| compound | space group | theory | result |
|---|---|---|---|
| In$_{2}$Pd$_{8}$Sc | C2/m, no. 12 | r2SCAN meta-GGA | nearest-neighbour bond length d(Pd–In) 2.69 Å; nearest-neighbour bond length d(Sc–Pd) 2.73 Å; d$_{NN}$(Pd–Pd) 2.75 Å |
| Al$_{2}$Pt$_{5}$Pd$_{5}$ | C2/m, no. 12 | r2SCAN meta-GGA | nearest-neighbour bond length d(Pt–Al) 2.61 Å; nearest-neighbour bond length d(Pd–Al) 2.64 Å; d$_{NN}$(Pt–Pt) 2.69 Å; nearest-neighbour bond length d(Pd–Pt) 2.70 Å; d$_{NN}$(Pd–Pd) 2.76 Å |
| SrRhPdGa2 | No. 119 | r2SCAN meta-GGA | nearest-neighbour bond length d(Pd–Ga) 2.48 Å; nearest-neighbour bond length d(Rh–Ga) 2.48 Å; nearest-neighbour bond length d(Sr–Ga) 3.32 Å |
| ZnMn$_{3}$ | P4/mmm, no. 123 | r2SCAN meta-GGA | d$_{NN}$(Mn–Mn) 2.66 Å; nearest-neighbour bond length d(Mn–Zn) 2.66 Å |
| NbCu$_{6}$O$_{8}$ | I422, no. 97 | r2SCAN meta-GGA | nearest-neighbour bond length d(Cu–O) 1.92 Å; nearest-neighbour bond length d(Nb–O) 2.14 Å |
| SeF | P1, no. 1 | r²SCAN+rVV10 | nearest-neighbour bond length d(Se–F) 1.70 Å; d$_{NN}$(Se–Se) 2.33 Å |
| C$_{12}$H$_{12}$N$_{2}$O$_{4}$ | P$\bar{1}$, no. 2 | r²SCAN+rVV10 | nearest-neighbour bond length d(H–O) 1.04 Å; nearest-neighbour bond length d(H–N) 1.05 Å; nearest-neighbour bond length d(C–H) 1.07 Å; nearest-neighbour bond length d(C–O) 1.23 Å; d$_{NN}$(C–C) 1.37 Å |
| AcSiBr | R$\bar{3}$m, no. 166 | r²SCAN+rVV10 | d$_{NN}$(Si–Si) 2.48 Å; nearest-neighbour bond length d(Ac–Br) 3.17 Å |